Within PET-MAD, harmonic, at constant volume, on a structure that the potential relaxed and DFT didn't, intermetallic SrCuIn5 (Cmmm) is found to have a constant-volume heat capacity CV at 298 K (MLIP, harmonic approximation) of 170.8 J/(mol K). MoWNi8 (P2/m) was studied in PBEsol+DMFT, where its electronic specific-heat coefficient γ equals 115.1 mJ/(mol K²). intermetallic PdPtAl4 (P4/mmm) was studied in PBEsol, where its directionally averaged linear coefficient of thermal expansion (CTE) at room temperature equals 8.728 ppm/°C, its Grüneisen γ(300 K) equals 1.517, its Cp at room temperature equals 139.56 J/(mol K) and its S_298.15 equals 174.00 J/(mol K). scandium cobalt carbide (ScCoC2) (P4/nmm) was studied in r2SCAN, where its isochoric heat capacity CV at T = 50 K equals 4.8 J/(mol K), its isochoric heat capacity CV at T = 100 K equals 23.2 J/(mol K), its isochoric heat capacity CV at T = 200 K equals 54.8 J/(mol K), its isochoric heat capacity CV at T = 298 K equals 71.6 J/(mol K), its isochoric heat capacity CV at T = 600 K equals 90.0 J/(mol K) and its isochoric heat capacity CV at T = 1000 K equals 96.0 J/(mol K). MnNiSi (Pnma) was studied in r2SCAN, where its hull distance equals 0.0 meV atom⁻¹, its cohesive energy equals 4.71 eV atom⁻¹, its DOS at the Fermi level equals 0.24 per eV per atom, its Sommerfeld parameter γ from the bare DOS at EF equals 1.71 mJ/(mol K²) and its crystallographic density Dx equals 6.55 g cm⁻³. cobalt ruthenium aluminum carbide (Co2RuAlC) (P4/mmm) was studied in r2SCAN, where its hull distance equals 148 meV atom⁻¹, its cohesive energy equals 5.53 eV atom⁻¹, its DOS at the Fermi level equals 0.33 per eV per atom, its Sommerfeld parameter γ from the bare DOS at EF equals 3.95 mJ/(mol K²) and its crystallographic density Dx equals 7.71 g cm⁻³. intermetallic Sr2NiSn2 (C2/m) was studied in r2SCAN, where its hull distance equals 85 meV atom⁻¹, its cohesive energy equals 3.50 eV atom⁻¹, its DOS at the Fermi level equals 0.63 per eV per atom, its Sommerfeld parameter γ from the bare DOS at EF equals 7.40 mJ/(mol K²), its crystallographic density Dx equals 5.59 g cm⁻³ and its heat of formation with spin-orbit effects included equals -0.553 eV atom⁻¹. InGeAsS (P3m1) was studied in r2SCAN+rVV10, where its vibrational entropy at 50 K equals 21.6 J/(mol K), its vibrational entropy at 100 K equals 52.8 J/(mol K), its vibrational entropy at 200 K equals 103.6 J/(mol K), its vibrational entropy at 298 K equals 139.2 J/(mol K), its vibrational entropy at 600 K equals 206.0 J/(mol K) and its vibrational entropy at 1000 K equals 256.4 J/(mol K). Within r2SCAN+DMFT at 600 K with a fixed double counting, tungsten chromium boride (W3CrB3) (Cmcm) is found to have a spectral weight on magnetic ions normalised to the total at the poorer edge of the DMFT energy gap, assigned 0 if there is no gap or a broad band sets it of 0.00 % and an electronic heat capacity coefficient by DMFT of 6.51 mJ/(mol K²). Within PBEsol, quasi-harmonic to first order, at constant pressure, with the electrons' part, if any, β1-NiZn (P4/mmm) is found to have an isobaric heat capacity Cp at room temperature (PBEsol) of 48.2 J/(mol K). Within r2SCAN, CoRh4Zn2Sn (P4/mmm) is found to have a hull distance of 53 meV atom⁻¹, a cohesive energy of 4.45 eV atom⁻¹, a DOS at the Fermi level of 0.27 per eV per atom, a Sommerfeld parameter γ from the bare DOS at EF of 5.12 mJ/(mol K²), a crystallographic density Dx of 10.68 g cm⁻³ and a heat of formation with spin-orbit effects included of -0.357 eV atom⁻¹. Within r2SCAN, titanium sulfide (Ti5S8) (C2/m) is found to have an isochoric heat capacity CV at T = 50 K of 42 J/(mol K), an isochoric heat capacity CV at T = 100 K of 139 J/(mol K), an isochoric heat capacity CV at T = 200 K of 250 J/(mol K), an isochoric heat capacity CV at T = 298 K of 287 J/(mol K), an isochoric heat capacity CV at T = 600 K of 315 J/(mol K) and an isochoric heat capacity CV at T = 1000 K of 321 J/(mol K).